Simulation summary

With DFT (r2SCAN), we obtain for SrCuScSe2S in Cmcm (at 600 K) a κ-weighted median phonon group velocity for transport along the least conductive direction of 1.9 km/s and a median lifetime of phonons carrying heat along the worst-conducting direction of 6.6 ps.

With DFT (r2SCAN), we obtain for CaPt6Ga4 intermetallic in No. 187 a strain at ultimate tensile strength (UTS) of 28 % and an ideal tensile strength in the [001] direction of 20.2 GPa.

Calculations on TlGaSe2O8 in No. 150 with r2SCAN+rVV10 yield a mass density of 5.22 g/cm³ and a cohesive energy of the solid of 3.81 eV atom⁻¹.

Calculations on C5H8IN3 in No. 14 with r2SCAN+rVV10 yield an electric field gradient V_zz at I of -2.89 ×10²¹ V/m², an I quadrupolar asymmetry parameter η_Q of 0.92, an I NQCC (absolute value) of 48.1 MHz and a highest nuclear quadrupole resonance frequency of iodine of 12.9 MHz.

Calculations on C12H21ClN2O in No. 2 with r2SCAN+rVV10 yield a ΔE_hull of 113 meV/atom, a cohesive energy of the solid of 4.43 eV atom⁻¹ and a mass density of 1.30 g/cm³.

With r2SCAN shifted to the HSE06 gap, we obtain for Ca4PNBr2 in No. 10 a n at 589 nm along the indicatrix axis 5° from the crystallographic c axis of 2.34, a refractive index at 589 nm for light polarized almost perpendicular to the bc plane of 2.41 and a refractive index n along [010] at λ = 589 nm of 2.50.

Calculations on the strontium calcium selenide SrCaSe2 in No. 166 with r2SCAN+rVV10 yield a root-mean-square displacement of Sr along one axis at 298 K of 0.094 Å, a root-mean-square displacement of Ca along one axis at 298 K of 0.097 Å and a root-mean-square displacement of Se along one axis at 298 K of 0.092 Å.

Calculations on mobile electrons in zinc hafnium fluoride ZnHfF6 in No. 225 with HSE06 + SOC yield a peak relaxation-time-normalized power factor at room temperature of 3.3 ×10¹⁰ W/(m K² s), a peak relaxation-time-normalized power factor at 600 K of 9.9 ×10¹⁰ W/(m K² s) and a peak relaxation-time-normalized power factor at 900 K of 18 ×10¹⁰ W/(m K² s).